- cubic PdCuZn₂ (space group No. 225): r2SCAN, from the optical spectrum Drude plasma energy ħω_p 9.17 eV